r²SCAN shifted to the HSE06 gap predicts that IrBaNaH<sub>6</sub> (F-43m, no. 216) has an onset of direct absorption at 10 per μm of 5.40 eV, a direct absorption at 589 nm of 0.00 per μm and an efficiency of an ideal solar cell 0.5 μm thick by direct absorption of 0.0 %.

r²SCAN+rVV10 shifted to the HSE06 gap gives K<sub>3</sub>SbS<sub>3</sub> (P2<sub>1</sub>3, no. 198) an onset of direct absorption at 10 per μm of 3.66 eV, a direct absorption at 589 nm of 0.00 per μm and an efficiency of an ideal solar cell 0.5 μm thick by direct absorption of 0.7 %.

r²SCAN+rVV10 shifted to the HSE06 gap predicts that PuK<sub>3</sub>Br<sub>7</sub> (Cm, no. 8) has an onset of direct absorption at 10 per μm of 1.26 eV and an efficiency of an ideal solar cell 0.5 μm thick by direct absorption of 23.7 %.

r²SCAN+rVV10 shifted to the HSE06 gap gives GdKFr<sub>2</sub>At<sub>6</sub> (Fm-3m, no. 225) an onset of direct absorption at 10 per μm of 4.55 eV, a direct absorption at 589 nm of 0.00 per μm and an efficiency of an ideal solar cell 0.5 μm thick by direct absorption of 0.8 %.